DFT results

When monoclinic Pb$_2$GeS$_4$ (space group P2$_1$/c) is calculated with r²SCAN+rVV10, the first-step O$_2$ uptake by mass is 5.2 %.